Fe-Rh-Pd-Zn compound FeRhPdZn (F-43m), (110) facet, 6.3 Å film / r2SCAN / density of states within about 0.2 eV of the Fermi level: 0.512 states/eV per atom / spin polarisation near the Fermi level: -47.36 % / largest spin moment on one atom: 3.502 μB